BaV3O8 (P-1), at 300 K; r2SCAN+U; median heat-carrier MFP: 13 nm; median phonon group velocity (heat-carrying modes): 2.5 km/s; median relaxation time of heat-carrying phonons: 5.5 ps